First-principles data

C13H16AgBrN2 (P-1) by r²SCAN+rVV10 -> elastic tensor component C24 -0.4 GPa, elastic tensor component C25 0.8 GPa, elastic tensor component C26 -3.8 GPa, elastic tensor component C34 -1.5 GPa, elastic tensor component C35 1.0 GPa, elastic tensor component C36 -2.4 GPa
Fe7Mo6 (R-3m) by PET-OMat-S (machine-learned potential) -> ΔEf 0.0 eV/atom
α-MoO3 (Pnma) by r²SCAN+rVV10 -> bulk modulus K 61 GPa
Y3Ga3Cr2O12 (Ia-3d) by r²SCAN+U -> exothermicity of the reaction with ice 0.04 eV per molecule
InNb(PO4)2 (C2/m) by r2SCAN meta-GGA -> V/N 16 Å³ per atom
ZrMo2O8(11-1) contacted by Lu(0001) by r²SCAN+rVV10 with HSE06 band edges (remark: this method failed a lab check: a barrier's change between two metals on one substrate) -> n-type barrier height 0.402 eV, p-type barrier height 3.93 eV
LuAgPb (P-62m) by r2SCAN meta-GGA -> reflectivity at 450 nm 56 %, reflectivity at 550 nm 54 %, reflectivity at 633 nm 51 %, reflectivity at 650 nm 50 %
La3BiPO (P2_1/m) by r²SCAN+rVV10 -> ρλ product along the least favorable axis 58.9 ×10⁻¹⁶ Ω m²